LuHSe in No. 187 by r2SCAN+rVV10 => total magnetic moment 0.00 μB/formula unit
MnAmOTe2 in No. 12 by r2SCAN => net moment 10.1 μB/formula unit